Simulation summary

tantalum disilicide (space group #63); r2SCAN+rVV10; unit-cell volume (Z = 4) 177.9 Å³
dysprosium manganese silicide (DyMn<sub>2</sub>Si<sub>2</sub>) (space group #139); MACE-MPA-0 (machine-learned potential); unit-cell volume (Z = 2) 157.3 Å³
MgHgPbGeAs4 (space group C2); r2SCAN; unit-cell volume 436.9 Å³; number of formula units Z 2
scandium titanium bismuth antimonide (Sc<sub>2</sub>Ti<sub>2</sub>BiSb) (space group #107); r2SCAN+rVV10; unit-cell volume 255.4 Å³; number of atoms in the cell 12; volume per atom 21.29 Å³
potassium copper telluride (K<sub>2</sub>Cu<sub>2</sub>Te<sub>5</sub>) (space group #63); r2SCAN+rVV10; unit-cell volume (36 atoms) 1042 Å³; volume per atom 28.95 Å³
cadmium zinc scandium oxide (CdZnSc<sub>4</sub>O<sub>8</sub>) (space group #216); PBEsol; unit-cell volume 688.9 Å³; number of formula units Z 4
hafnium gallium selenide (Hf<sub>4</sub>GaSe<sub>8</sub>) (space group #216); SevenNet-0 (machine-learned potential); unit-cell volume (Z = 4) 1320 Å³
Nb<sub>2</sub>Mo<sub>3</sub>S<sub>8</sub>Cl<sub>2</sub> (space group #160); HSE06+D3; unit-cell volume (hexagonal axes, 45 atoms) 771.7 Å³
Rb2NaU2O7 (space group Cmcm); r2SCAN+U; unit-cell volume (48 atoms) 839.5 Å³
Na2 P1 Se4 Tl1 (space group No. 121); MACE-MPA-0 (machine-learned potential); unit-cell volume (16 atoms) 481.4 Å³; volume per atom 30.09 Å³
In<sub>2</sub>PAs (space group #26); HSE06; unit-cell volume 216.1 Å³; number of formula units Z 2; volume per atom 27.01 Å³
titanium copper phosphide (TiCu<sub>3</sub>P<sub>2</sub>) (space group #26); r2SCAN+rVV10; unit-cell volume 154.8 Å³; number of atoms in the cell 12
Y<sub>2</sub>CO (space group #166); r2SCAN; unit-cell volume (hexagonal axes, 12 atoms) 184.0 Å³
CdHF (space group F-43m); PBE; unit-cell volume (12 atoms) 156.6 Å³; volume per atom 13.05 Å³
bismuth selenide iodide (space group #62); r2SCAN; unit-cell volume (12 atoms) 421.0 Å³; volume per atom 35.09 Å³
Ga<sub>8</sub>NAs<sub>4</sub>Sb<sub>3</sub> (space group #156); LDA; unit-cell volume (16 atoms) 365.4 Å³